First-principles data

r2SCAN meta-GGA predicts that the (1 -1 1) surface plane of TiV15O24 (space group P1) (top layer 8 O, then TiV7) has a work function Φ of 3.82 eV.
r2SCAN meta-GGA gives the (11-22) surface plane of Lu2Co3Ga (space group P63/mmc) a work function Φ of 3.68 eV.